[DFT (r2SCAN)] PuVO4 (I41/amd): calculated smallest direct gap = 0.49 eV
[hybrid DFT (HSE06)] Tl3AlF6 (I4/mmm, tetragonal): calculated smallest direct gap = 4.64 eV, density = 6.62 g/cm³, decomposition energy (negative if stable) = 56 meV atom⁻¹